According to r2SCAN+rVV10, La2Y2S3 (space group C2/m) has a mean Bader basin volume (La) of 25.1 Å³, a mean Bader basin volume (Y) of 24.4 Å³ and a mean Bader basin volume (S) of 27.4 Å³.